Calculated properties

## Ba$_2$SrFe$_3$O$_9$ (barium strontium iron oxide) (P$\bar{3}$m1)
r²SCAN results
cell volume: 178.5 Å³
number of formula units Z: 1

## Sm-Ni-Sn compound SmNi₄Sn (No. 216)
r²SCAN results
unit cell volume (24 atoms): 350.6 Å³

## Sr$_2$HgSn intermetallic (I4/mmm)
PET-MAD-S 1.6 (machine-learned potential) results
cell volume V: 256.0 Å³
number of atoms in the cell: 8
volume per atom: 32.00 Å³

## CdS (cadmium sulfide) (P$\bar{6}$m2)
optB88-vdW results
conventional cell volume (Z = 1): 42.75 Å³

## TiV$_2$AlC$_2$ (titanium vanadium aluminum carbide) (P6$_3$/mmc)
r2SCAN+SOC results
unit cell volume: 135.9 Å³
number of atoms in the cell: 12
volume per atom: 11.33 Å³

## RbTl$_3$Cl$_4$ (rubidium thallium chloride) (Cmmm)
r2SCAN+rVV10 results
conventional cell volume (Z = 2): 525.8 Å³

## WGeSi (Cmcm)
LAK results
cell volume (Z = 4): 172.8 Å³
volume per atom: 14.40 Å³

## Ba3SiTe5 (Pna21)
r²SCAN results
unit cell volume (36 atoms): 1431 Å³

## In$_4$TeSe$_2$S (P3m1)
PBE+D3(BJ) results
volume of the unit cell: 240.7 Å³
number of atoms in the cell: 8
volume per atom: 30.08 Å³

## beta-brass (CuZn)
BEEF-vdW results
volume of the unit cell (Z = 1): 26.80 Å³

## Hf$_7$Zr$_8$OsO$_{32}$ (hafnium zirconium osmium oxide) (P1)
r²SCAN results
unit cell volume (48 atoms): 541.9 Å³

## ScBiS$_3$ (scandium bismuth sulfide) (R3c)
PBEsol results
unit cell volume (hexagonal axes): 698.8 Å³
number of atoms in the cell: 30

## Bi$_2$O$_2$S (I4/mmm)
PBEsol results
unit-cell volume (Z = 2): 173.3 Å³
volume per atom: 17.33 Å³

## HgZn$_3$S$_2$Se$_2$ (P3m1)
vdW-DF2 results
unit-cell volume: 198.6 Å³
number of formula units Z: 1

## Y$_5$Si$_3$ (yttrium silicide) (P6$_3$/mcm)
HSE06 results
volume of the unit cell (16 atoms): 393.6 Å³

## Y$_2$Pd$_{21}$Si$_6$ (yttrium palladium silicide) (Fm$\bar{3}$m)
r²SCAN results
conventional cell volume: 1791 Å³
number of atoms in the cell: 116

## MgAl4B (P6/mmm)
r²SCAN results
unit cell volume (12 atoms): 196.2 Å³
volume per atom: 16.35 Å³

## TaNi$_2$Se$_2$ (tantalum nickel selenide) (Pnma)
r2SCAN+rVV10 results
unit cell volume: 342.2 Å³
number of atoms in the cell: 20

## Ta$_6$VFe intermetallic (Fmmm)
r²SCAN results
unit cell volume: 526.6 Å³
number of atoms in the cell: 32

## SnTe (tin telluride) (Pnma)
BEEF-vdW results
cell volume: 284.6 Å³
number of formula units Z: 4
volume per atom: 35.58 Å³

## Tl$_3$BiNp$_2$O$_9$ (thallium bismuth neptunium oxide) (P$\bar{3}$m1)
r²SCAN results
unit cell volume: 244.3 Å³
number of atoms in the cell: 15

## Cu$_3$PAs (Pmm2)
PET-OMAD-S (machine-learned potential) results
unit cell volume: 78.74 Å³
number of atoms in the cell: 5
volume per atom: 15.75 Å³

## Pt$_2$AlGe (platinum aluminum germanide) (Pmc2$_1$)
rMS-RPBEl results
volume of the conventional unit cell (Z = 2): 127.0 Å³
volume per atom: 15.87 Å³

## KRbTe (potassium rubidium telluride) (F$\bar{4}$3m)
HSE06 results
unit cell volume: 590.6 Å³
number of formula units Z: 4
volume per atom: 49.22 Å³